DFT results

According to r2SCAN+rVV10, monoclinic Sr2GaSnP (P21/m, no. 11) has a lightness (L*) of 68, a CIELAB a* of 1, a CIE b* of 0.00 and a CIELAB chroma C* of 1.

At the r²SCAN level, tetragonal La4Sn2N (I4/mmm, no. 139) shows a lightness (L*) of 69, a CIELAB a* of 1, a CIE b* of 0.00 and a CIELAB chroma C* of 1.

At the r²SCAN level, Ba3Ir4Ge16 (I4/mmm) shows a lightness (L*) of 75, a CIELAB a* of 0.00 and a CIELAB chroma C* of 1.

According to r²SCAN, monoclinic ZrNi6Zn5 (P2/m, no. 10) has a lightness (L*) of 79, a CIELAB a* of -1, a CIE b* of 5 and a CIELAB chroma C* of 5.

According to r2SCAN+rVV10, orthorhombic CsTl5Bi2 (Immm, no. 71) has a lightness (L*) of 78, a CIELAB a* of 1, a CIE b* of -6 and a CIELAB chroma C* of 6.

According to r²SCAN, hexagonal BaRh6B4 (P6/mmm, no. 191) has a lightness (L*) of 76, a CIELAB a* of 2, a CIE b* of 9 and a CIELAB chroma C* of 9.

According to r²SCAN, tetragonal MoRhPt2 (I-4m2, no. 119) has a lightness (L*) of 87, a CIELAB a* of 1, a CIE b* of 0.00 and a CIELAB chroma C* of 1.

At the r2SCAN+rVV10 level, trigonal La3TeS2 (P-3m1, no. 164) shows a lightness (L*) of 53, a CIELAB a* of 26, a CIE b* of 9 and a CIELAB chroma C* of 27.